Simulation summary

r2SCAN with HSE06 band edges gives the N self-interstitial in BeGeN2 (Pna21) a (2+/1+) thermodynamic transition level above the valence band edge of 0.51 eV, a (2+/1+) thermodynamic transition level below the conduction band edge of 4.52 eV, a (1+/0) thermodynamic transition level above the valence band edge of 1.90 eV, a (1+/0) thermodynamic transition level below the conduction band edge of 3.12 eV, a (0/1-) thermodynamic transition level above the valence band edge of 2.71 eV and a (0/1-) thermodynamic transition level below the conduction band edge of 2.32 eV. r²SCAN gives Li4BaAg2 (P42/mnm) an ε″ (interband, 3 eV) of 3.6 and an ε″ (interband, 5 eV) of 2.4. HSE gives a neutral vacancy on the Cu sublattice in Rh3Cu (C2/m) (Cu-rich case, periodic cell with 32 atoms) (remark: doubtful: it includes the strain energy of another functional's geometry) an E_form of 1.72 eV. r2SCAN with HSE06 band edges predicts that the Mo3Re/amorphous HfO2 interface (remark: a learned potential made the glass; doubtful) has a Schottky barrier height for holes of 4.069 eV. r²SCAN gives a (100)-oriented surface of CoPd8 (I4/mmm) (terminated by a half-occupied layer of CoPd2, with 3 Pd beneath) a Δz of surface Co (positive away from the slab center) of -0.35 angstrom and a Δz of surface Pd (positive away from the slab center) of -0.11 angstrom. r²SCAN predicts that Ca2OTe (P4/nmm) has an average QTAIM atomic volume of Ca of 13.5 Å³, an average QTAIM atomic volume of O of 16.1 Å³ and an average QTAIM atomic volume of Te of 48.6 Å³. HSE gives N at the O position in a-Ga2O3 (average over sites) (remark: this method failed its lab check; a learned potential made the glass) a U_eff (q = 0) of 0.07 eV. PBEsol+DMFT predicts that RuBC (P21/m) has a highest long-lived on-site d-electron moment in the paramagnetic (PM) phase of 0.106 μ_B, a largest instantaneous d-shell moment m_inst of 1.529 μ_B and a m*/m_band of 1.137. r2SCAN+rVV10 gives CsCuTeS3 (P213) a formation energy per atom of -0.55 eV atom⁻¹. r²SCAN gives vlodavetsite (Ca2Al(SO4)2ClF2·4H2O) a Fröhlich polaron constant α of conduction electrons of 3.42, a conduction-band polaron binding energy of 196 meV, a conduction-band polaron mass of 1.1 m₀, a hole Fröhlich parameter αh of 18.4 and an effective LO phonon energy ħω_LO of 55 meV. r²SCAN predicts that CaCu2Si (P63/mmc) has an ωp of 5.46 eV, an rms electron group velocity at EF of 8.00 ×10⁵ m/s, a ρ0λ product of 14.1 ×10⁻¹⁶ Ω m², a smallest intraband plasma frequency of 3.51 eV, a plasma frequency along the direction where it is highest of 6.21 eV and an electrical resistivity times electron mean free path (ρ·λ) for transport along the best axis of 11.5 ×10⁻¹⁶ Ω m². r2SCAN+D4 gives CdGe5Te6 (P3m1) a crystallographic density Dx of 6.10 g/cm^3 and an energy relative to competing phases of 65 meV/atom.